First-principles data

Task: estimate the DFT-r2SCAN result for the (100) Be2MgSe3 surface (Cmc2_1, no. 36).
Answer: surface semilocal ionisation energy 6.48 eV and surface semilocal electron affinity 2.47 eV

Q: What does DFT-r2SCAN give for the (210) HfO6TaY surface (Pna2_1, no. 33) (against: SiC) (remark: about 0.8 eV more on a face of like energy)?
A: The surface semilocal ionisation energy is 6.70 eV and the surface semilocal electron affinity is 1.77 eV.